We ran r²SCAN on orthorhombic ScMn2B4 (Immm) and found that its magnetic moment per formula unit is 0.00 μB.
When orthorhombic PoO2 (Pbca) is calculated with HSE, the magnetic moment is 0.00 μB/formula unit.
When Ra2BiI (I41/amd) is calculated with r²SCAN+rVV10, the net magnetic moment is 0.00 μB/formula unit.
We ran GGA-PBEsol on monoclinic CoTi2Se4 (C2/m) and found that its total spin moment is 0.00 μB/formula unit.
When tetragonal Cs2CuAgC4 (I4/mmm) is calculated with r²SCAN, the magnetic moment is 0.00 μB/formula unit.
When triclinic Sc3BSe6 (P-1) is calculated with r²SCAN+rVV10, the total magnetic moment per formula unit is 0.00 μB.
When rhombohedral CuTaF6 (R-3) is calculated with r²SCAN+rVV10, the magnetic moment is 0.00 μB per formula unit.
When orthorhombic Cu3SbS3 (P2_12_12_1) is calculated with r²SCAN, the total spin moment is 0.00 μB/formula unit.
When RbGeBr3 (R3m) is calculated with r²SCAN+rVV10, the magnetic moment per formula unit is 0.00 μB.
We ran HSE on LuGaZrSn4O13 (C2/m) and found that its magnetic moment is 0.00 μB per formula unit.
When orthorhombic WMo2B3 (Cmcm) is calculated with GGA-PBE, the total magnetic moment per formula unit is 0.00 μB.
We ran r²SCAN on orthorhombic BaMn2Ge4As3 (Amm2) (remark: the magnetic order is undecided) and found that its net moment per formula unit is 0.57 μB.
When BeAlB (F-43m) is calculated with r²SCAN, the total magnetic moment is 0.00 μB/formula unit.
We ran r²SCAN+rVV10 on tetragonal RbTl2In2 (I4/mmm) and found that its magnetic moment is 0.00 μB/formula unit.
When orthorhombic AuCrO2 (Cmcm) is calculated with r²SCAN, the magnetic moment per formula unit is 0.00 μB.
When CaFeAs (Pnma) is calculated with r²SCAN (remark: the magnetic order is undecided), the magnetic moment is 3.0 μB/formula unit.
We ran r²SCAN+rVV10 on RbCu4Br7 (Pmn21) and found that its magnetic moment per formula unit is 2.00 μB.
When hexagonal K3Co2Nb3O12 (P-62m) is calculated with PBE+U, the net magnetic moment is 0.00 μB per formula unit.
When orthorhombic LaSi (Cmcm) is calculated with r²SCAN (remark: the magnetic order is undecided), the magnetic moment is 0.15 μB/formula unit.
When alpha′-NaV2O5 is calculated with r²SCAN+U, the total spin moment per formula unit is 0.00 μB.
We ran r²SCAN+U on trigonal BaZn2V2O8 (P-3) and found that its magnetic moment is 0.00 μB/formula unit.
We ran r²SCAN on orthorhombic SrScRh6B4 (Pmmm) and found that its net magnetisation per formula unit is 0.27 μB.
When rhombohedral Mn2Ni4GaSi (R-3m) is calculated with r²SCAN, the net magnetic moment is 8.91 μB per formula unit.
We ran HSE on Fe2PdAl2B2 (Cmmm) (remark: other calculations of this phase find no net moment) and found that its net magnetic moment is 4.00 μB per formula unit.
When hexagonal Eu2Zn2GeSn (P-6m2) is calculated with HSE (remark: doubtful: it relaxed to a cell whose proportions differ from the given one's by over 8%; another spin order may be lower), the net magnetisation per formula unit is 14.05 μB.
We ran HSE on monoclinic Al2V2BO8 (P2_1) (remark: the magnetic order is undecided) and found that its magnetic moment is 3.00 μB per formula unit.
When PbFCl-type PbIF is calculated with r²SCAN+rVV10, the magnetic moment is 0.00 μB/formula unit.
When orthorhombic RbFeCrF6 (Imma) is calculated with r²SCAN, the net magnetic moment is 0.00 μB per formula unit.
When SrCaPd2O5 (P-1) is calculated with r²SCAN, the magnetic moment is 0.00 μB/formula unit.
When tetragonal CaRhSi3 (I4mm) is calculated with r²SCAN, the total spin moment per formula unit is 0.00 μB.
When AlTi2O5 (Cmcm) is calculated with r²SCAN+U, the total magnetization is 1.00 μB per formula unit.
We ran r²SCAN+D3 on Rh2FeSn (I4/mmm) and found that its magnetic moment is 4.11 μB per formula unit.